First-principles data

The O vacancy (VO) in Na3Cd2AsO6 (C2/m) (most favourable growth environment for this defect, position 4i, (x, y, z) = (0.29, 0, 0.7)) was studied in r2SCAN with HSE06 band edges (remark: further charges may be stable), where its formation energy with Fermi level in mid gap equals 0.32 eV.
The Cd vacancy (VCd) in ordered CdTe0.2S0.8 (I-4m2) (crystallographic site 4e at (0, 0, 0.19), synthesis conditions most favoring the defect) was studied in r2SCAN+rVV10 with HSE06 band edges (remark: further charges may be stable), where its formation energy with Fermi level in mid gap equals 1.14 eV.
A native Cu interstitial (Cu_{i}) in chalcopyrite CuAlS2 (at the allowed chemical potentials that minimize its formation energy) was studied in r2SCAN with HSE06 band edges (remark: further charges may be stable), where its formation energy with Fermi level in mid gap equals 2.02 eV.
Within r2SCAN+rVV10 with HSE06 band edges, the I vacancy (VI) in ReI3 (P21/m) (4f (0.15, 0.59, 0.98), μ_i fixed by equilibrium with the decomposition products) (remark: further charges may be stable) is found to have a formation energy with Fermi level in mid gap of 1.55 eV.
Within r2SCAN+rVV10 with HSE06 band edges, a native Rb interstitial (Rb_{i}) in RbSbS2 (P-1) (at the allowed chemical potentials that minimize its formation energy) (remark: further charges may be stable) is found to have a formation energy with Fermi level in mid gap of 2.24 eV.
A Zn-on-Ba antisite (ZnBa) in Ba2ZnSi2O7 (C2/c) (at the allowed chemical potentials that minimize its formation energy) was studied in r2SCAN with HSE06 band edges, where its formation energy with Fermi level in mid gap equals 1.79 eV.
Within r2SCAN+rVV10 with HSE06 band edges, a Br dopant on a Se site (BrSe) in GaSe2 (P1) (under growth conditions most conducive to the defect, on the 1a site at (0.5, 0.89, 0.24)) is found to have a formation energy with Fermi level in mid gap of 1.41 eV.
Within r2SCAN+rVV10 with HSE06 band edges, a H interstitial (H_{i}) in Ba2SrAs4 (Fdd2) (at the allowed chemical potentials that minimize its formation energy) (remark: further charges may be stable) is found to have a formation energy with Fermi level in mid gap of 1.05 eV.
Within r2SCAN+rVV10 with HSE06 band edges, Nb on W's site in WMoS4 (P-3m1) (in the growth that favours it most) is found to have a formation energy with Fermi level in mid gap of -0.25 eV.
Within r2SCAN with HSE06 band edges, a native H interstitial (H_{i}) in K2(OH)Br (P21/m) (at the allowed chemical potentials that minimize its formation energy) is found to have a formation energy with Fermi level in mid gap of 0.81 eV.
Within r2SCAN+rVV10 with HSE06 band edges, O on Cl's site in LiNb6Cl19 (Pmma) (site 4j at 0.05 0.5 0.34, in the growth that favours it most) is found to have a formation energy with Fermi level in mid gap of 1.23 eV.
Within r2SCAN with HSE06 band edges, a N dopant on an O site (NO) in ordered PbZr0.5Ti0.5O3 (P4mm) (defect at 4d (0.26, 0.26, 0.35), synthesis conditions under which it forms most readily) is found to have a formation energy with Fermi level in mid gap of 2.70 eV.
An In-on-Ge antisite (InGe) in cubic In2Ge2O7 (at the allowed chemical potentials that minimize its formation energy) was studied in r2SCAN with HSE06 band edges (remark: further charges may be stable), where its formation energy with Fermi level in mid gap equals 2.81 eV.
P on Si's site in Cu2CdSiTe2S2 (Fmm2) (in the growth that favours it most) was studied in r2SCAN with HSE06 band edges, where its formation energy with Fermi level in mid gap equals 1.79 eV.
A Dy-on-Na antisite (DyNa) in NaDySe2 (R-3m) (at the allowed chemical potentials that minimize its formation energy) was studied in r2SCAN+rVV10 with HSE06 band edges (remark: further charges may be stable), where its formation energy with Fermi level in mid gap equals -1.55 eV.
Within r2SCAN+rVV10 with HSE06 band edges, the In vacancy (VIn) in InGeS3 (P-31m) (at the allowed chemical potentials that minimize its formation energy) (remark: further charges may be stable) is found to have a formation energy with Fermi level in mid gap of 3.66 eV.